First-principles data

Bi1 La2 O5 (No. 14) by r2SCAN => unit cell volume 515.2 Å³, number of atoms in the cell 32
magnesium monohydride (No. 225) by PBE => unit cell volume (Z = 4) 93.84 Å³
Sm3YO4Br4 (I4mm) by HSE06 (remark: doubtful: it relaxed to a cell whose proportions differ from the given one's by over 8%) => unit cell volume 550.0 Å³, number of atoms in the cell 24
Al1 Be2 F7 (No. 115) by r2SCAN => unit cell volume 230.0 Å³, number of atoms in the cell 20
Ir1 Si1 Te1 (No. 61) by r2SCAN => unit cell volume (Z = 8) 460.3 Å³
Ce2 Li3 Np1 Se6 (No. 12) by r2SCAN => unit cell volume 605.0 Å³, number of formula units Z 2, volume per atom 25.21 Å³
C1 Ga1 Sc2 Ti1 (No. 123) by HSE06 => unit cell volume 82.12 Å³, number of atoms in the cell 5
As2 Ba2 O1 Sr2 (No. 139) by HSE06 => unit cell volume (14 atoms) 414.7 Å³